[r2SCAN+rVV10] Co2C (Pnnm, #58): unit cell volume = 52.84 Å³, number of formula units Z = 2